DFT results

compound & space group & method & result \\
\hline
Fe$_{11}$O$_{16}$ & P$\bar{4}$m2, tetragonal & r²SCAN+U & cell volume (27 atoms) 298.6 Å³ \\
TiTaAl2 & Pmmm & DFT-PBE & cell volume (Z = 1) 65.88 Å³ \\
Zr$_2$V$_4$Ga$_3$N$_3$ & C2/c, monoclinic & DFT-r2SCAN & cell volume 613.0 Å³; number of atoms in the cell 48 \\
Sn$_2$Sb$_2$Te$_4$Se & Cm, monoclinic & PBEsol+D3(BJ) & cell volume (18 atoms) 535.0 Å³ \\
Zr3Mn2Al6 & Pmmn & DFT-r2SCAN & cell volume 381.3 Å³; number of formula units Z 2 \\
YScGa$_6$ & P4/mmm, tetragonal & PET-MAD-S 1.6 (machine-learned potential) & cell volume (Z = 1) 144.9 Å³; volume per atom 18.12 Å³ \\
LiCu$_2$ & P$\bar{3}$m1, trigonal & DFT-PBEsol & cell volume 35.31 Å³; number of atoms in the cell 3; volume per atom 11.77 Å³ \\
Sn$_2$SSe & Pmn2$_1$, orthorhombic & rev-vdW-DF2 & cell volume 207.6 Å³; number of formula units Z 2 \\
SrCaAu$_2$F$_8$ & I422, tetragonal & DFT-PBEsol & cell volume (24 atoms) 359.0 Å³ \\
wurtzite GaN & P63mc & DFT-r2SCAN & cell volume (Z = 2) 45.74 Å³ \\
half-Heusler ZrIrAs & F$\bar{4}$3m, cubic & r²SCAN+D3(BJ) & cell volume 226.7 Å³; number of formula units Z 4 \\
TaMo$_2$CN$_2$ & P$\bar{6}$m2, hexagonal & PET-MAD-S 1.6 (machine-learned potential) & cell volume 62.83 Å³; number of atoms in the cell 6 \\